orthorhombic C2ScZr2 in Immm | DFT (r2SCAN) | ρλ along the worst axis 19.8 ×10⁻¹⁶ Ω m²